First-principles data

| formula | symmetry | system | experimental value | theory | remark | result |
|---|---|---|---|---|---|---|
| amorphous Al57Si19Lu15Ba9 oxide | - | - | - | r2SCAN with HSE06's shift | a learned potential made the glass | calculated Tauc gap 5.837 eV; refractive index at 633 nm 1.674 |
| BaIrO5 | P-1 | - | - | r2SCAN+rVV10 | - | bulk modulus 70 GPa |
| Cr4Al | I4/m | (121) surface, slab: large | - | RPBE | - | adsorption energy of H by RPBE -0.80 eV; adsorption energy of OH by RPBE -1.313 eV; adsorption energy of H less that of OH by RPBE 0.51 eV |
| triclinic RbCo(SeO4)2 | P-1, no. 2 | - | - | r2SCAN+U | - | quadrupole coupling size (Co) 217 MHz; highest NQR line (Co) 46.6 MHz; field gradient Vzz (Se) -6.38 ×10²¹ V/m²; field gradient's asymmetry (Se) 0.23 |
| rhombohedral ZrB | R-3m, no. 166 | - | ZrB (NaCl type, Fm-3m): density = 6.7 g/cm³ (X-ray) | r2SCAN | - | shear modulus 92.1 GPa; Young's modulus 231 GPa; Poisson ratio 0.25; density 6.09 g/cm³; hydrostatic bulk modulus 155 GPa; universal anisotropy index 2.5 |
| YMg2Au | Cmcm | - | - | r2SCAN | - | width of hyperbolic range 0.00 eV; mean interband ε2 from 800 to 2500 nm 38 |
| tetragonal Nb2Ga3 | P4/m, no. 83 | - | - | r2SCAN | - | plasma frequency 3.24 eV; rms Fermi velocity 3.63 ×10⁵ m/s; resistivity times mean free path 18.3 ×10⁻¹⁶ Ω m²; lowest plasma frequency 3.17 eV; highest plasma frequency 3.39 eV; resistivity times mean free path along best axis 16.3 ×10⁻¹⁶ Ω m² |
| Sc5As4Se | Immm | - | - | r2SCAN+rVV10 | - | calculated band gap 0.00 eV |
| tetragonal MgHg2CdTe4 | I-42m, no. 121 | - | - | the study of doping limits (r2SCAN+rVV10, against HSE06's band edges) | - | n-type doping limit below the conduction-band bottom -0.08 eV; p-type doping limit above the valence-band top 0.04 eV; lower doping limit -0.08 eV |
| UTa2O8 | C2/m | - | - | r2SCAN | - | hole mass (at 9° from the normal to the bc plane) 2.6 m_e; hole mass (along b) 5.4 m_e; hole mass (at 9° from c) 6.4 m_e |
| LaPtIn | P-62m | neutral In vacancy, In-rich | - | r2SCAN | - | unrelaxed formation energy 2.05 eV; change of net moment 0.0 μB |
| cubic Sr2Pd | Fm-3m, no. 225 | - | - | PBEsol | - | energy of formation -0.39 eV per atom |
| ScZr5In3 | P63/mcm | - | - | r2SCAN | - | states at the Fermi level 0.82 per eV per atom |
| triclinic BiFe2Si2O9 | P1, no. 1 | - | - | r2SCAN+U+rVV10 | - | nearest neighbours (Si–O) 1.60 Å; nearest neighbours (Fe–O) 1.73 Å; nearest neighbours (Bi–O) 2.11 Å |
| tetragonal B2SeS2 | I4_1md, no. 109 | - | - | r2SCAN shifted to the HSE06 gap | - | refractive index at long wavelengths 2.49; electronic permittivity 6.19; refractive index at 589 nm 2.59; birefringence at long wavelengths 0.056; birefringence at 589 nm 0.072; Abbe number 20 |
| hexagonal Ti6Ga2P | P-62m, no. 189 | - | - | PET-OMat-S (machine-learned potential) | - | volume 16.1 Å³ per atom |
| trigonal TiMnTe4 | P-3m1, no. 164 | Sn substituting for Ti, 1 in every 4 substituted | - | HSEsol | - | largest spin moment on one atom 4.033 μB |
| tetragonal LiBaBi(100) slab | P4/nmm, no. 129 | d_slab = 14.9 Å | - | HSE06 | - | surface ionization energy 3.00 eV |
| LiTi3S6 | P-3m1 | - | - | r2SCAN+rVV10 | - | bulk modulus 50 GPa |
| Hf4NiC2 | Cmcm | - | - | r2SCAN | - | field gradient Vzz (Ni) -7.29 ×10²¹ V/m²; field gradient's asymmetry (Ni) 0.33; quadrupole coupling size (Ni) 28.5 MHz; highest NQR line (Ni) 14.5 MHz; field gradient Vzz (C) 0.32 ×10²¹ V/m²; field gradient's asymmetry (C) 0.61 |
| tetragonal MgCuTeF | P4/nmm, no. 129 | - | - | SCAN+rVV10 | - | energy of formation -1.49 eV per atom |
| tetragonal BaMgBiF | P4/nmm, no. 129 | holes | - | HSE06 + spin-orbit coupling | - | highest power factor over relaxation time (300 K) 5.5 ×10¹⁰ W/(m K² s); highest power factor over relaxation time (600 K) 16 ×10¹⁰ W/(m K² s); highest power factor over relaxation time (900 K) 28 ×10¹⁰ W/(m K² s) |
| monoclinic CaOF | C2/m, no. 12 | biaxially strained by +1.2% in the (001) plane | - | r2SCAN | - | volume 13.2 Å³ per atom |
| rhombohedral Cd2In3GaO8 | R-3m, no. 166 | - | - | PET-OMAD-S (machine-learned potential) | - | lowest optical phonon at the zone centre (negative if imaginary) 84.71 cm⁻¹; mean lattice thermal conductivity at 300 K 11.05 W/(m K); lattice thermal conductivity across the c axis at 300 K 10.85 W/(m K); lattice thermal conductivity along the c axis at 300 K 11.45 W/(m K); mean lattice thermal conductivity at 300 K with a single isotope of each element 11.16 W/(m K) |